DFT results

SnPd2Cu (P4/mmm) by DFT (r2SCAN) -> elastic Debye temperature 289.6 K
LuTiTaO6 (P-31c) by DFT (PBEsol) -> elastic Debye temperature 480.1 K
MgCd2Hg2S5 (R3m) by DFT (PBEsol) -> elastic Debye temperature 202.3 K
RbIBr2 (R-3m) by hybrid DFT (HSE06) -> elastic Debye temperature 71.85 K
V3W3Mo2 (Immm) by DFT (PBEsol) -> elastic Debye temperature 391.1 K
Bi2SO6 (Ccce) by DFT (PBEsol) -> elastic Debye temperature 337.5 K
CaAl2C2 (P-3m1) by DFT (r2SCAN) -> elastic Debye temperature 868.5 K
Mg2CdSnTe4 (P2/m) by BEEF-vdW -> elastic Debye temperature 217.2 K
RbBeSb (P6_3/mmc) by PBEsol+D3 -> elastic Debye temperature 255.0 K
IrCu (I41/amd) by DFT (r2SCAN) -> elastic Debye temperature 335.9 K
La2AsTe (P4/mmm) by N12 -> elastic Debye temperature 239.0 K
In2SnGeSe4 (P2/m) by DFT (r2SCAN) -> elastic Debye temperature 218.2 K